Simulation summary

## LaY15O24 (C2)
DFT-r2SCAN results
remark: signs depend on the cell's orientation
second-harmonic coefficient (d16): 0.28 pm/V
second-harmonic coefficient (d23): -0.07 pm/V
second-harmonic coefficient (d22): -0.06 pm/V
second-harmonic coefficient (d14): -0.01 pm/V

## rhombohedral perovskite cesium germanium triiodide
DFT-r2SCAN results
remark: signs depend on the cell's orientation
second-harmonic coefficient (d31): 95.5 pm/V
second-harmonic coefficient (d22): -67.6 pm/V
second-harmonic coefficient (d33): 42.7 pm/V

## arsenic(V) sulfide (As2S5) (Fdd2)
DFT-r2SCAN results
remark: signs depend on the cell's orientation
second-harmonic coefficient (d31): 10.4 pm/V
second-harmonic coefficient (d33): -0.83 pm/V
second-harmonic coefficient (d32): 0.07 pm/V

## MgGa2TeSe3 (P1)
DFT-r2SCAN results
remark: signs depend on the cell's orientation
second-harmonic coefficient (d22): -3.17 pm/V
second-harmonic coefficient (d12): -2.18 pm/V
second-harmonic coefficient (d33): 1.28 pm/V
second-harmonic coefficient (d16): -1.22 pm/V

## ScInS2 (R3m)
DFT-r2SCAN results
remark: signs depend on the cell's orientation
second-harmonic coefficient (d33): -64.8 pm/V
second-harmonic coefficient (d22): 22.8 pm/V
second-harmonic coefficient (d31): 10.5 pm/V

## AgGaSnSe4 (I-4)
DFT-r2SCAN results
remark: signs depend on the cell's orientation
second-harmonic coefficient (d14): 57.0 pm/V
second-harmonic coefficient (d31): -5.16 pm/V

## SnB2O3F2 (P31m)
DFT-r2SCAN results
remark: signs depend on the cell's orientation
second-harmonic coefficient (d11): 1.66 pm/V
second-harmonic coefficient (d33): 1.02 pm/V
second-harmonic coefficient (d31): -0.26 pm/V

## Tb3GaO6 (Cmc2_1)
DFT-r2SCAN results
remark: signs depend on the cell's orientation
second-harmonic coefficient (d33): -1.88 pm/V
second-harmonic coefficient (d31): 1.15 pm/V
second-harmonic coefficient (d32): 0.88 pm/V